monoclinic YTiO3 in Cc | r2SCAN+U | vibrational entropy (50 K) 4.0 J/(mol K) | vibrational entropy (100 K) 18.5 J/(mol K) | vibrational entropy (200 K) 57.0 J/(mol K) | vibrational entropy (298 K) 92.0 J/(mol K) | vibrational entropy (600 K) 168.0 J/(mol K) | vibrational entropy (1000 K) 229.0 J/(mol K)
triclinic MgFe(CO3)2 in P-1 | r2SCAN+U | isochoric heat capacity (50 K) 14 J/(mol K) | isochoric heat capacity (100 K) 58 J/(mol K) | isochoric heat capacity (200 K) 118 J/(mol K) | isochoric heat capacity (298 K) 152 J/(mol K) | isochoric heat capacity (600 K) 205 J/(mol K) | isochoric heat capacity (1000 K) 230 J/(mol K)